Computed values

Task: estimate the r2SCAN+rVV10 result for cubic GeTe (100) deposited on cubic CdSe (110).
Answer: work per unit area to separate the interface into two free surfaces 0.46 J/m², minimum atom–atom distance between film and substrate 2.75 Å and dipole-induced potential shift at the interface -0.37 eV

Q: What does r2SCAN give for HfNi3 [R-3m, no. 166]?
A: The ω_p is 2.24 eV, the root mean square (RMS) electron velocity on the Fermi surface is 3.01 ×10⁵ m/s, the ρλ is 41.1 ×10⁻¹⁶ Ω m², the lowest Drude plasma frequency is 2.07 eV, the plasma frequency along the direction where it is highest is 2.54 eV and the ρ_0λ along the best axis is 26.1 ×10⁻¹⁶ Ω m².

Q: What does PBEsol give for Ni5In [C2/m]?
A: The mean distance d_avg of the 12 nearest atoms from the Ni site is 2.551 Å.

Task: estimate the r2SCAN+rVV10 with HSE06 band edges result for F on O's site in TeOF2 [P21] (site 2a at 0.2 0.54 0.94, in the growth that favours it most) (remark: further charges may be stable).
Answer: defect formation energy ΔH_D,q (q = -1, E_F = E_V) 4.92 eV

Q: What does r2SCAN+U give for MgCrF6 [R-3, no. 148] (temp. 600 K)?
A: The phonon frequency below which 50% of the heat is carried is 80 1/cm and the phonon frequency below which 90% of the heat is carried is 330 1/cm.

Task: estimate the SCAN result for SrNiCu2 [R3m, no. 160].
Answer: N(E) within ~0.2 eV of E_F 0.453 states/eV per atom and mean Fermi velocity ⟨v_F⟩ 5.536 10⁵ m/s

Task: estimate the r2SCAN result for RhPt2Ag [P4/mmm].
Answer: reflectivity (450 nm) 66 %, reflectivity (550 nm) 70 %, reflectivity (633 nm) 72 % and reflectivity (650 nm) 72 %

Q: What does HSE06 give for a C_S center in 2H-MoS2 [P6_3/mmc, no. 194]?
A: The total magnetic moment in charge state 0 is 0 μ_B, the total magnetic moment in charge state -1 is 1 μ_B and the total magnetic moment in charge state -2 is 0 μ_B.

Task: estimate the r2SCAN+rVV10 result for Ba2Sn4Bi5 [C2/m].
Answer: first-neighbor distance r(Sn–Sn) 2.90 Å, distance between the nearest tin and bismuth atoms 3.11 Å and distance between the nearest barium and tin atoms 3.60 Å

Task: estimate the r2SCAN result for Pd2RhSi [Fmmm, no. 69].
Answer: unscreened Drude plasma frequency ħω_p 3.76 eV, minimum Drude plasma frequency over polarization directions 3.55 eV, lowest plasmon energy 16.76 eV, Q_LSP (−ε′/ε″) at 633 nm 0.07, absorptance averaged over the solar spectrum in the opaque limit 39 % and light transmittance τ_v of a 10 nm layer 17 %

Task: estimate the HSE06 result for Sc3SbN2 [P6_3/mmc, no. 194].
Answer: calculated E_g^SOC 0.00 eV

Q: What does r2SCAN give for ErNbO4 [C2/c, no. 15] (temp. 300 K)?
A: The phonon frequency below which 50% of the heat is carried for a grain size of 100 nm is 85 1/cm and the phonon frequency below which 90% of the heat is carried for a grain size of 100 nm is 364 1/cm.